We ran rVV10 on tetragonal Hf$_{4}$GaSn (P4/mcc, no. 124) ((1,1) superlattice) (remark: doubtful) and found that its n at 193 nm is 1.919.